Formula; Symmetry; Functional; γ [mJ/(mol K²)]
Th2NiC2; I4/mmm, tetragonal; PBEsol with the coupling to phonons; 4.73